Calculated properties

When Pb4CdSe2Te3 (R3m, no. 160) is calculated with r2SCAN, the cell volume (hexagonal axes, 30 atoms) is 1215 Å³.
We ran r²SCAN+rVV10 on KPSe2S (Immm, no. 71) and found that its cell volume (Z = 4) is 553.0 Å³.
When TaRe (Pm-3m) is calculated with r2SCAN, the cell volume (2 atoms) is 32.36 Å³.
When KAcPH (P4/nmm, no. 129) is calculated with PBEsol, the cell volume (8 atoms) is 178.8 Å³ and the volume per atom is 22.35 Å³.
When Sn2STe3 (P-3m1, no. 164) is calculated with rev-vdW-DF2 (remark: doubtful), the cell volume is 347.3 Å³, the number of atoms in the cell is 12 and the volume per atom is 28.94 Å³.
We ran r²SCAN+SOC on the Cu-Mo compound CuMo5 (Cmmm, no. 65) and found that its cell volume (12 atoms) is 182.3 Å³.
When La3InO6 (lanthanum indium oxide) (R-3, no. 148) is calculated with r2SCAN, the cell volume (hexagonal axes, 60 atoms) is 1013 Å³.
We ran PET-OMAD-S (machine-learned potential) on GeSi3C4 (P3m1) and found that its cell volume is 85.82 Å³, its number of atoms in the cell is 8 and its volume per atom is 10.73 Å³.
When CrSn2O6 (chromium tin oxide) (P42/mnm, no. 136) is calculated with PBEsol, the cell volume (18 atoms) is 202.4 Å³.
We ran HSE06 on AgCuZnSiS4 (Pna21) and found that its cell volume (32 atoms) is 629.4 Å³.
When Fr2ScBr5 (P4/mmm) is calculated with r²SCAN+rVV10, the cell volume (Z = 1) is 321.8 Å³.
We ran PBE+D3(BJ) on HfSn3S2Se6 (P3m1) and found that its cell volume (12 atoms) is 294.9 Å³ and its volume per atom is 24.58 Å³.
We ran PBEsol on In5Ga2Sb3As4 (R3m, no. 160) and found that its cell volume (hexagonal axes, 42 atoms) is 1229 Å³ and its volume per atom is 29.25 Å³.
When Lu2TiO5 (lutetium titanium oxide) (Cmcm, no. 63) is calculated with r2SCAN, the cell volume is 443.5 Å³ and the number of atoms in the cell is 32.
When the Y-Zn-Al compound YZn2Al (R-3m, no. 166) is calculated with SCAN, the cell volume (hexagonal axes, Z = 3) is 228.6 Å³.
When LiYSe2 (lithium yttrium selenide) (P3m1, no. 156) is calculated with r2SCAN, the cell volume (4 atoms) is 101.1 Å³.